DFT results

formula  space group  functional  remark  result
SnF2  Fdd2  HSE06+D3  -  unit cell volume 439.9 Å³; number of atoms in the cell 24; volume per atom 18.33 Å³
MgSc2O4  Fd-3m  PBEsol  -  unit cell volume (Z = 8) 662.8 Å³
NiS  Fm-3m  PBEsol  -  unit cell volume (Z = 4) 100.8 Å³
BiMnO3  R3  MACE-MPA-0 (machine-learned potential)  not the ground state; doubtful  unit cell volume (hexagonal axes) 384.3 Å³; number of formula units Z 6; volume per atom 12.81 Å³
LiCaAs  Pnma  HSE06+D3  -  unit cell volume (12 atoms) 227.0 Å³
Mg2Sc3TiC2Sn2  Fmmm  HSE06  -  unit cell volume 692.5 Å³; number of atoms in the cell 40
CdSnI2Br2  C2/m  rev-vdW-DF2  -  unit cell volume 424.9 Å³; number of atoms in the cell 12
Al2AsSb  R3m  PBE  -  unit cell volume (hexagonal axes) 326.4 Å³; number of formula units Z 3
ZnTe  F-43m  PET-OMAD-S (machine-learned potential)  -  unit cell volume 224.1 Å³; number of atoms in the cell 8
Mg5ZnO6  C2/m  r2SCAN  -  unit cell volume 224.6 Å³; number of atoms in the cell 24; volume per atom 9.360 Å³
zinc-blende GaSb  F-43m  LDA  -  unit cell volume (Z = 4) 222.3 Å³
MgCd5S2Te4  P3m1  PBEsol  -  unit cell volume 368.1 Å³; number of formula units Z 1; volume per atom 30.67 Å³
chalcopyrite MgGeP2  -  LDA  -  unit cell volume 342.2 Å³; number of atoms in the cell 16; volume per atom 21.39 Å³
TlCuPSe3  P21/c  r2SCAN  -  unit cell volume 628.3 Å³; number of formula units Z 4; volume per atom 26.18 Å³
KMnFeAs2  Cmme  PBEsol  -  unit cell volume (Z = 4) 382.8 Å³; volume per atom 19.14 Å³
chalcopyrite CuBSe2  -  PET-MAD-S 1.6+D3(BJ) (machine-learned potential)  -  unit cell volume (Z = 4) 266.1 Å³; volume per atom 16.63 Å³
Ba4AgTi3O12  Im-3m  r2SCAN  -  unit cell volume (40 atoms) 522.8 Å³; volume per atom 13.07 Å³
VFe3P4O16  Pm  PBE+U  -  unit cell volume 288.7 Å³; number of formula units Z 1
Hf3NbS8  P2/m  r2SCAN+D3(BJ)  -  unit cell volume 256.7 Å³; number of atoms in the cell 12
PtB  P63/mmc  HSE06  -  unit cell volume 43.54 Å³; number of formula units Z 2
CsZnSb(SO4)3  P63  r2SCAN  -  unit cell volume 543.6 Å³; number of atoms in the cell 36
TiCoCuAl  Pmmm  PBEsol  -  unit cell volume 50.66 Å³; number of atoms in the cell 4
TaFe2As3  P63/mmc  r2SCAN+rVV10  -  unit cell volume (Z = 2) 189.8 Å³; volume per atom 15.82 Å³
Mg5Se4Te  I4/m  r2SCAN  -  unit cell volume 431.8 Å³; number of formula units Z 2